Simulation summary

At the r²SCAN+rVV10 level, orthorhombic Cs₂MnSnTe₄ (Fddd, orthorhombic) shows a constant-volume heat capacity (Cv, 50 K) of 124.8 J/(mol K), a constant-volume heat capacity (Cv, 100 K) of 168.8 J/(mol K), a constant-volume heat capacity (Cv, 200 K) of 190.4 J/(mol K), a constant-volume heat capacity (Cv, 298 K) of 195.2 J/(mol K), a constant-volume heat capacity (Cv, 600 K) of 198.4 J/(mol K) and a constant-volume heat capacity (Cv, 1000 K) of 199.2 J/(mol K).

At the r²SCAN+rVV10 level, hexagonal LiBaSb (P6₃/mmc, hexagonal) shows a constant-volume heat capacity (Cv, 50 K) of 33.3 J/(mol K), a constant-volume heat capacity (Cv, 100 K) of 51.3 J/(mol K), a constant-volume heat capacity (Cv, 200 K) of 65.7 J/(mol K), a constant-volume heat capacity (Cv, 298 K) of 70.2 J/(mol K), a constant-volume heat capacity (Cv, 600 K) of 73.5 J/(mol K) and a constant-volume heat capacity (Cv, 1000 K) of 74.4 J/(mol K).

According to r²SCAN+U, monoclinic Na₄FePtO₆ (C2, monoclinic) has a constant-volume heat capacity (Cv, 50 K) of 28 J/(mol K), a constant-volume heat capacity (Cv, 100 K) of 96 J/(mol K), a constant-volume heat capacity (Cv, 200 K) of 198 J/(mol K), a constant-volume heat capacity (Cv, 298 K) of 244 J/(mol K), a constant-volume heat capacity (Cv, 600 K) of 283 J/(mol K) and a constant-volume heat capacity (Cv, 1000 K) of 294 J/(mol K).

According to r²SCAN+rVV10, orthorhombic BaSnOTe (Pnma, orthorhombic) has a constant-volume heat capacity (Cv, 50 K) of 46.4 J/(mol K), a constant-volume heat capacity (Cv, 100 K) of 70.4 J/(mol K), a constant-volume heat capacity (Cv, 200 K) of 86.8 J/(mol K), a constant-volume heat capacity (Cv, 298 K) of 92.8 J/(mol K), a constant-volume heat capacity (Cv, 600 K) of 97.6 J/(mol K) and a constant-volume heat capacity (Cv, 1000 K) of 99.2 J/(mol K).

At the r²SCAN+rVV10 level, orthorhombic CsFe₂Se₃ (Cmcm, orthorhombic) shows a constant-volume heat capacity (Cv, 50 K) of 62.4 J/(mol K), a constant-volume heat capacity (Cv, 100 K) of 102.6 J/(mol K), a constant-volume heat capacity (Cv, 200 K) of 133.2 J/(mol K), a constant-volume heat capacity (Cv, 298 K) of 141.6 J/(mol K), a constant-volume heat capacity (Cv, 600 K) of 147.6 J/(mol K) and a constant-volume heat capacity (Cv, 1000 K) of 148.8 J/(mol K).

According to r²SCAN, monoclinic Y₃ScS₆ (P2₁/m, monoclinic) has a constant-volume heat capacity (Cv, 50 K) of 47 J/(mol K), a constant-volume heat capacity (Cv, 100 K) of 131 J/(mol K), a constant-volume heat capacity (Cv, 200 K) of 206 J/(mol K), a constant-volume heat capacity (Cv, 298 K) of 228 J/(mol K), a constant-volume heat capacity (Cv, 600 K) of 244 J/(mol K) and a constant-volume heat capacity (Cv, 1000 K) of 247 J/(mol K).

According to r²SCAN, trigonal SrGeIrO₆ (P3̄1c, trigonal) has a constant-volume heat capacity (Cv, 50 K) of 28.8 J/(mol K), a constant-volume heat capacity (Cv, 100 K) of 68.4 J/(mol K), a constant-volume heat capacity (Cv, 200 K) of 129.6 J/(mol K), a constant-volume heat capacity (Cv, 298 K) of 166.5 J/(mol K), a constant-volume heat capacity (Cv, 600 K) of 206.1 J/(mol K) and a constant-volume heat capacity (Cv, 1000 K) of 217.8 J/(mol K).

At the r²SCAN+rVV10 level, 1T-germanium diiodide (GeI2) shows a constant-volume heat capacity (Cv, 50 K) of 48.6 J/(mol K), a constant-volume heat capacity (Cv, 100 K) of 66.0 J/(mol K), a constant-volume heat capacity (Cv, 200 K) of 72.3 J/(mol K), a constant-volume heat capacity (Cv, 298 K) of 73.8 J/(mol K), a constant-volume heat capacity (Cv, 600 K) of 74.4 J/(mol K) and a constant-volume heat capacity (Cv, 1000 K) of 74.7 J/(mol K).